DFT results

According to r²SCAN+rVV10, C14H19NO3 (#9) has a Vzz at the N nucleus of -6.93 ×10²¹ V/m², an electric field gradient asymmetry η at the nitrogen nucleus of 0.28, a size of the N NMR quadrupolar coupling CQ of 3.42 MHz and a highest NQR transition frequency for N of 2.81 MHz.
According to DFT-r2SCAN, Ba6NiAu3 (#14) has a Vzz at the Ni nucleus of 1.41 ×10²¹ V/m², an electric field gradient asymmetry η at the nickel nucleus of 0.64, a size of the Ni NMR quadrupolar coupling CQ of 5.51 MHz and a highest NQR transition frequency for Ni of 2.94 MHz.
According to r²SCAN+rVV10, BaSr2Pt (#63) has a Vzz at the Ba nucleus of 5.38 ×10²¹ V/m², an electric field gradient asymmetry η at the barium nucleus of 0.68, a size of the Ba NMR quadrupolar coupling CQ of 30.7 MHz, a highest NQR transition frequency for Ba of 16.5 MHz, a Vzz at the Sr nucleus of 2.40 ×10²¹ V/m² and an electric field gradient asymmetry η at the strontium nucleus of 0.31.
At the DFT-r2SCAN level, MnPt2Ag (P4/mmm) shows a Vzz at the Mn nucleus of -2.21 ×10²¹ V/m², an electric field gradient asymmetry η at the manganese nucleus of 0.15, a size of the Mn NMR quadrupolar coupling CQ of 17.6 MHz, a highest NQR transition frequency for Mn of 5.26 MHz, a Vzz at the Ag nucleus of -3.11 ×10²¹ V/m² and an electric field gradient asymmetry η at the silver nucleus of 0.22.
According to DFT-r2SCAN, Ta4WGeB2 (#140) has a Vzz at the Ge nucleus of 7.86 ×10²¹ V/m², an electric field gradient asymmetry η at the germanium nucleus of 0.00, a size of the Ge NMR quadrupolar coupling CQ of 37.3 MHz, a highest NQR transition frequency for Ge of 6.21 MHz, a Vzz at the B nucleus of 0.71 ×10²¹ V/m² and an electric field gradient asymmetry η at the boron nucleus of 0.06.
At the DFT-r2SCAN level, BaAu4In2Ga (#166) shows a Vzz at the Ba nucleus of -2.38 ×10²¹ V/m², an electric field gradient asymmetry η at the barium nucleus of 0.00, a size of the Ba NMR quadrupolar coupling CQ of 13.6 MHz, a highest NQR transition frequency for Ba of 6.78 MHz, a Vzz at the In nucleus of 5.83 ×10²¹ V/m² and an electric field gradient asymmetry η at the indium nucleus of 0.00.
At the DFT-r2SCAN level, pseudobrookite-type Sc2TiO5 shows a Vzz at the Sc nucleus of 2.85 ×10²¹ V/m², an electric field gradient asymmetry η at the scandium nucleus of 0.54, a size of the Sc NMR quadrupolar coupling CQ of 15.2 MHz, a highest NQR transition frequency for Sc of 3.15 MHz, a Vzz at the Ti nucleus of 4.24 ×10²¹ V/m² and an electric field gradient asymmetry η at the titanium nucleus of 0.55.
At the DFT-r2SCAN level, orthorhombic perovskite LaTiO2N (#74) shows a Vzz at the N nucleus of -1.75 ×10²¹ V/m², an electric field gradient asymmetry η at the nitrogen nucleus of 0.85, a size of the N NMR quadrupolar coupling CQ of 0.863 MHz and a highest NQR transition frequency for N of 0.832 MHz.
According to DFT-r2SCAN, Y5Zn4Ga (P4/mmm) has a Vzz at the Ga nucleus of -2.99 ×10²¹ V/m², an electric field gradient asymmetry η at the gallium nucleus of 0.00, a size of the Ga NMR quadrupolar coupling CQ of 12.4 MHz and a highest NQR transition frequency for Ga of 6.19 MHz.
According to DFT-r2SCAN, ZrMnAl5 (#123) has a Vzz at the Zr nucleus of -4.68 ×10²¹ V/m², an electric field gradient asymmetry η at the zirconium nucleus of 0.00, a size of the Zr NMR quadrupolar coupling CQ of 19.9 MHz, a highest NQR transition frequency for Zr of 5.97 MHz, a Vzz at the Mn nucleus of 2.09 ×10²¹ V/m² and an electric field gradient asymmetry η at the manganese nucleus of 0.00.
At the DFT-r2SCAN level, Cu3Ge (#44) shows a Vzz at the Ge nucleus of 5.68 ×10²¹ V/m², an electric field gradient asymmetry η at the germanium nucleus of 0.69, a size of the Ge NMR quadrupolar coupling CQ of 26.9 MHz and a highest NQR transition frequency for Ge of 4.31 MHz.
According to DFT-r2SCAN, HfTi2Ni9 (#123) has a Vzz at the Hf nucleus of -0.48 ×10²¹ V/m², an electric field gradient asymmetry η at the hafnium nucleus of 0.00, a size of the Hf NMR quadrupolar coupling CQ of 38.9 MHz, a highest NQR transition frequency for Hf of 8.34 MHz, a Vzz at the Ti nucleus of -0.07 ×10²¹ V/m² and an electric field gradient asymmetry η at the titanium nucleus of 0.00.
According to r²SCAN+U, Cs2CoF6 (#225) has a Vzz at the Cs nucleus of 0.59 ×10²¹ V/m², an electric field gradient asymmetry η at the cesium nucleus of 0.00, a size of the Cs NMR quadrupolar coupling CQ of 0.049 MHz, a highest NQR transition frequency for Cs of 0.010 MHz, a Vzz at the Co nucleus of 14.5 ×10²¹ V/m² and an electric field gradient asymmetry η at the cobalt nucleus of 0.00.
According to DFT-r2SCAN, Sr2InGeS5 (#36) has a Vzz at the In nucleus of -7.08 ×10²¹ V/m², an electric field gradient asymmetry η at the indium nucleus of 0.91, a size of the In NMR quadrupolar coupling CQ of 132 MHz, a highest NQR transition frequency for In of 20.5 MHz, a Vzz at the Ge nucleus of -7.37 ×10²¹ V/m² and an electric field gradient asymmetry η at the germanium nucleus of 0.46.
At the DFT-r2SCAN level, Sr2PtAmO6 (#14) shows a Vzz at the Sr nucleus of -4.51 ×10²¹ V/m², an electric field gradient asymmetry η at the strontium nucleus of 0.40, a size of the Sr NMR quadrupolar coupling CQ of 33.3 MHz and a highest NQR transition frequency for Sr of 5.47 MHz.
At the r²SCAN+rVV10 level, C21H12OS2 (P2/c) shows a Vzz at the O nucleus of -17.3 ×10²¹ V/m², an electric field gradient asymmetry η at the oxygen nucleus of 0.24, a size of the O NMR quadrupolar coupling CQ of 10.7 MHz, a highest NQR transition frequency for O of 3.19 MHz, a Vzz at the S nucleus of 16.2 ×10²¹ V/m² and an electric field gradient asymmetry η at the sulfur nucleus of 0.39.
According to DFT-r2SCAN, Ti10CoAs5 (#97) has a Vzz at the Co nucleus of 5.49 ×10²¹ V/m², an electric field gradient asymmetry η at the cobalt nucleus of 0.01, a size of the Co NMR quadrupolar coupling CQ of 55.8 MHz and a highest NQR transition frequency for Co of 11.9 MHz.
At the DFT-r2SCAN level, KCu2VS4 (#40) shows a Vzz at the K nucleus of -0.72 ×10²¹ V/m², an electric field gradient asymmetry η at the potassium nucleus of 0.05, a size of the K NMR quadrupolar coupling CQ of 1.05 MHz, a highest NQR transition frequency for K of 0.523 MHz, a Vzz at the V nucleus of -0.55 ×10²¹ V/m² and an electric field gradient asymmetry η at the vanadium nucleus of 0.50.
At the r²SCAN+U+rVV10 level, C6H10CoN2O8 (#15) shows a Vzz at the N nucleus of -7.94 ×10²¹ V/m², an electric field gradient asymmetry η at the nitrogen nucleus of 0.38, a size of the N NMR quadrupolar coupling CQ of 3.93 MHz, a highest NQR transition frequency for N of 3.31 MHz, a Vzz at the Co nucleus of -14.9 ×10²¹ V/m² and an electric field gradient asymmetry η at the cobalt nucleus of 0.21.
At the r²SCAN+rVV10 level, Ho5PdBi2 (#62) shows a Vzz at the Pd nucleus of 8.32 ×10²¹ V/m², an electric field gradient asymmetry η at the palladium nucleus of 0.41, a size of the Pd NMR quadrupolar coupling CQ of 133 MHz, a highest NQR transition frequency for Pd of 38.6 MHz, a Vzz at the Bi nucleus of -13.5 ×10²¹ V/m² and an electric field gradient asymmetry η at the bismuth nucleus of 0.76.
According to r²SCAN+U+rVV10, Co(PF6)2 (#2) has a Vzz at the Co nucleus of 8.66 ×10²¹ V/m², an electric field gradient asymmetry η at the cobalt nucleus of 0.25, a size of the Co NMR quadrupolar coupling CQ of 87.9 MHz, a highest NQR transition frequency for Co of 18.7 MHz, a Vzz at the P nucleus of 1.33 ×10²¹ V/m² and an electric field gradient asymmetry η at the phosphorus nucleus of 0.18.
At the r²SCAN+rVV10 level, CsCaScBr6 (#149) shows a Vzz at the Cs nucleus of -4.53 ×10²¹ V/m², an electric field gradient asymmetry η at the cesium nucleus of 0.00, a size of the Cs NMR quadrupolar coupling CQ of 0.375 MHz, a highest NQR transition frequency for Cs of 0.080 MHz, a Vzz at the Ca nucleus of 0.46 ×10²¹ V/m² and an electric field gradient asymmetry η at the calcium nucleus of 0.00.
According to DFT-r2SCAN, MgCu2-type YbPt2 has a Vzz at the Yb nucleus of 0.00 ×10²¹ V/m².
According to DFT-r2SCAN, PdRhTeO6 (P-31c) has a Vzz at the Rh nucleus of -5.35 ×10²¹ V/m², an electric field gradient asymmetry η at the rhodium nucleus of 0.29, a Vzz at the Te nucleus of 6.14 ×10²¹ V/m², an electric field gradient asymmetry η at the tellurium nucleus of 0.72, a Vzz at the O nucleus of -14.6 ×10²¹ V/m² and an electric field gradient asymmetry η at the oxygen nucleus of 0.42.
At the r²SCAN+rVV10 level, Ba4WN4I2 (#4) shows a Vzz at the W nucleus of 9.89 ×10²¹ V/m² and an electric field gradient asymmetry η at the tungsten nucleus of 0.75.
At the DFT-r2SCAN level, Ca4Al6O12S (I-43m) shows a Vzz at the S nucleus of 0.00 ×10²¹ V/m².
According to r²SCAN+U, Zr3TiF15 (#15) has a Vzz at the Ti nucleus of 9.50 ×10²¹ V/m², an electric field gradient asymmetry η at the titanium nucleus of 0.22, a size of the Ti NMR quadrupolar coupling CQ of 56.7 MHz and a highest NQR transition frequency for Ti of 12.1 MHz.
At the DFT-r2SCAN level, Ba2Rh3 (#43) shows a Vzz at the Ba nucleus of 10.7 ×10²¹ V/m², an electric field gradient asymmetry η at the barium nucleus of 0.63, a size of the Ba NMR quadrupolar coupling CQ of 61.2 MHz and a highest NQR transition frequency for Ba of 32.6 MHz.
At the r²SCAN+rVV10 level, C10H9ClN2O4 (#4) shows a Vzz at the Cl nucleus of 34.5 ×10²¹ V/m², an electric field gradient asymmetry η at the chlorine nucleus of 0.01, a size of the Cl NMR quadrupolar coupling CQ of 68.1 MHz and a highest NQR transition frequency for Cl of 34.1 MHz.
According to DFT-r2SCAN, CaIn2O4 (#63) has a Vzz at the Ca nucleus of 3.50 ×10²¹ V/m², an electric field gradient asymmetry η at the calcium nucleus of 0.52, a size of the Ca NMR quadrupolar coupling CQ of 3.45 MHz, a highest NQR transition frequency for Ca of 0.719 MHz, a Vzz at the In nucleus of -10.6 ×10²¹ V/m² and an electric field gradient asymmetry η at the indium nucleus of 0.27.
According to r²SCAN+rVV10, Bi3InS6 (Cmc21) has a Vzz at the In nucleus of -8.22 ×10²¹ V/m², an electric field gradient asymmetry η at the indium nucleus of 0.07, a size of the In NMR quadrupolar coupling CQ of 153 MHz and a highest NQR transition frequency for In of 25.6 MHz.
At the r²SCAN+rVV10 level, C10H9NO4 (#2) shows a Vzz at the N nucleus of -2.50 ×10²¹ V/m², an electric field gradient asymmetry η at the nitrogen nucleus of 0.14, a size of the N NMR quadrupolar coupling CQ of 1.23 MHz and a highest NQR transition frequency for N of 0.969 MHz.